r²SCAN+U gives BaMn2O4 [P21/m] a maximum spin moment within an atomic sphere of 3.34 μ_B.
r²SCAN+U gives ahlfeldite (NiSeO3·2H2O) a maximum spin moment within an atomic sphere of 1.71 μ_B and an energy by which the best altermagnetic configuration is favored over the best non-altermagnetic one of -0.8 meV per magnetic atom.